C$_{2}$GeSi$_{4}$Sn$_{5}$ [Cm], -2% (001) biaxial strain by PET-MAD-S 1.6 (machine-learned potential) → lowest optical-branch frequency at the BZ center (negative for an imaginary mode) 62.57 cm⁻¹